First-principles data

Within DFT-LDA, orthorhombic titanium tungsten tantalum silicide TiW2TaSi4 (Pmm2) is found to have a unit cell volume of 116.5 Å³ and a number of atoms in the cell of 8. MoO2 (R3m) was studied in r2SCAN+U+rVV10, where its volume of the unit cell (hexagonal axes, Z = 3) equals 100.8 Å³. tetragonal Ge8S3Se4Te (P4/mmm) was studied in GGA-PBEsol, where its volume of the conventional unit cell equals 338.8 Å³, its number of atoms in the cell equals 16 and its volume per atom equals 21.17 Å³. Within r²SCAN, trigonal ILaLi2Se2 (P-3m1) is found to have a cell volume V (6 atoms) of 159.4 Å³. Tm3As2S3 (I4/mmm) was studied in r2SCAN+rVV10, where its unit cell volume (Z = 2) equals 328.6 Å³. L12 FePt3 (Pm-3m) was studied in HSE (remark: not the ground state), where its volume of the conventional unit cell equals 58.87 Å³ and its number of formula units Z equals 1. Within r²SCAN, triclinic manganese chromium oxide MnCrO3 (P-1) is found to have a unit cell volume (10 atoms) of 99.00 Å³ and a volume per atom of 9.900 Å³. trigonal sodium indium fluoride NaInF4 (P3) was studied in r²SCAN, where its volume of the conventional unit cell equals 200.2 Å³, its number of atoms in the cell equals 18 and its volume per atom equals 11.12 Å³. triclinic CuH31I8N8O32 (P1) was studied in HSE06+D3, where its cell volume V equals 912.0 Å³ and its number of formula units Z equals 1. orthorhombic lutetium mercury fluoride Lu2HgF8 (Cmcm) was studied in HSE, where its unit cell volume (Z = 4) equals 734.4 Å³ and its volume per atom equals 16.69 Å³. monoclinic tin hafnium zirconium sulfide Sn4HfZr3S12 (Pm) was studied in HSE, where its unit cell volume equals 503.1 Å³, its number of formula units Z equals 1 and its volume per atom equals 25.15 Å³. Within GGA-PBEsol, tetragonal hafnium zirconium tantalum oxide HfZrTaO6 (I4mm) is found to have a volume of the conventional unit cell of 189.1 Å³ and a number of formula units Z of 2. triclinic Ga2S3Se9Y6 (P1) was studied in HSE, where its cell volume V (20 atoms) equals 503.5 Å³. Within r²SCAN, tetragonal La-Sn compound La32Sn23 (I-4) is found to have a cell volume V (Z = 2) of 3796 Å³. PbFeO(BO3) (Pnma) was studied in PBE+U, where its unit cell volume (Z = 4) equals 372.1 Å³ and its volume per atom equals 13.29 Å³. Within GGA-PBEsol, tetragonal ordered Mg0.2Zn0.8S (I-4) is found to have a unit cell volume (20 atoms) of 397.1 Å³ and a volume per atom of 19.86 Å³. Within GGA-PBEsol, orthorhombic barium magnesium oxide BaMg2O3 (Immm) is found to have a unit cell volume (Z = 2) of 158.2 Å³. monoclinic ordered Ti5Al0.5Ga0.5 (C2/m) was studied in r²SCAN, where its unit cell volume equals 401.1 Å³ and its number of atoms in the cell equals 24. monoclinic calcium molybdenum oxide CaMoO4 (P2/c) was studied in PET-OMat-S (machine-learned potential), where its unit cell volume equals 160.4 Å³ and its number of atoms in the cell equals 12. diamond-cubic Ge (Fd-3m) was studied in r²SCAN, where its unit-cell volume equals 182.9 Å³ and its number of atoms in the cell equals 8. orthorhombic Nb-V-Cr-Co compound Nb3VCr2Co2 (Cmcm) was studied in GGA-PBEsol, where its unit cell volume (32 atoms) equals 430.1 Å³. hexagonal iron niobium selenide FeNb3Se6 (P6322) was studied in r²SCAN, where its cell volume equals 407.6 Å³, its number of formula units Z equals 2 and its volume per atom equals 20.38 Å³. rhombohedral Y-Nb compound YNb (R-3m) was studied in PET-OMat-S (machine-learned potential), where its cell volume V (hexagonal axes) equals 140.2 Å³ and its number of atoms in the cell equals 6. Within MACE-MPA-0 (machine-learned potential), tetragonal Zr-Ni compound Zr2Ni (I4/mcm) is found to have a cell volume of 224.4 Å³ and a number of atoms in the cell of 12. hexagonal sodium silver telluride Na5AgTe3 (P-62m) was studied in GGA-PBEsol, where its unit cell volume equals 290.1 Å³, its number of formula units Z equals 1 and its volume per atom equals 32.23 Å³. tetragonal Cu16Ge7S32ThZn8 (P-42m) was studied in r²SCAN, where its conventional cell volume (Z = 1) equals 1208 Å³. Within r²SCAN, monoclinic B3O9RbZn4 (P2/c) is found to have a unit cell volume (Z = 2) of 434.5 Å³. Sr2Sn2Bi (Cmmm) was studied in MACE-MPA-0 (machine-learned potential), where its volume of the conventional unit cell (10 atoms) equals 341.6 Å³. Within GGA-PBE, hexagonal AlC4SiTi6 (P-6m2) is found to have a volume of the unit cell (12 atoms) of 149.1 Å³. hexagonal cesium niobium sulfide CsNbS2 (P-6m2) was studied in r²SCAN, where its unit-cell volume equals 90.56 Å³, its number of atoms in the cell equals 4 and its volume per atom equals 22.64 Å³. orthorhombic ordered ZnS0.25Te0.75 (Amm2) was studied in GGA-PBEsol, where its cell volume (16 atoms) equals 409.8 Å³. cubic OS4SnSr3 (I-43m) was studied in r²SCAN, where its unit cell volume (Z = 8) equals 1821 Å³ and its volume per atom equals 25.29 Å³.